[r2SCAN] Ba₂MgIn₃ in Cm: C11 = 61.6 GPa, C12 = 17.2 GPa, C13 = 14.2 GPa, C22 = 66.3 GPa, C23 = 18.7 GPa, C33 = 57.8 GPa
[HSE06] ytterbium(II) iodide in Pnnm: incompressibility = 17 GPa